Simulation summary

With r2SCAN+rVV10, we obtain for Gd2SiO5 in P21/c a mean atomic volume of 12.8 Å^3/atom.
With DFT (r2SCAN), we obtain for rhombohedral Pd₂Fe₃Ni₂ in R3m a net spin moment of 1.57 μ_B/atom.
With r2SCAN+rVV10, we obtain for Hg2Sn3S8 in C2/m a valence band DOS mass of 1.8 mₑ, an effective density of states in the valence band at 300 K of 5.9e+19 per cm³ and an energy spacing of the two uppermost valence bands of 0.12 eV.
Calculations on trigonal Al₃NPAs in P3m1 (external pressure of 8 GPa) with vdW-DF3-opt2 yield a mean atomic volume of 16.5 Å^3/atom.